Simulation summary

DFT-PBEsol predicts that MoCu [Pmmn] has a volume of the conventional unit cell of 54.53 Å³ and a number of formula units Z of 2.
DFT-PBEsol predicts that orthorhombic Cu$_{2}$InSn [Cmmm, #65] has a unit cell volume of 138.4 Å³ and a number of formula units Z of 2.
DFT-r2SCAN gives tetragonal Ag$_{2}$Si$_{2}$Sm [I4/mmm, #139] a unit cell volume (10 atoms) of 187.5 Å³.
DFT-PBEsol predicts that tetragonal Mg$_{2}$N$_{2}$Zn [I4/mmm, #139] has a cell volume of 118.5 Å³ and a number of formula units Z of 2.
r²SCAN+U predicts that monoclinic MnO$_{3}$Sr [C2/m, #12] has a unit-cell volume of 250.2 Å³, a number of formula units Z of 4 and a volume per atom of 12.51 Å³.
DFT-HSE06 gives Ti3Ta2NbMn3Ru3 [Cmm2] a cell volume V (Z = 2) of 342.0 Å³.
DFT-PBEsol gives cubic As$_{2}$GaIn [Fd$\bar{3}$m, #227] a unit cell volume (64 atoms) of 1320 Å³.
DFT-HSE06 predicts that trigonal B$_{2}$Hf$_{3}$N [P$\bar{3}$m1, #164] has a cell volume V (6 atoms) of 78.79 Å³.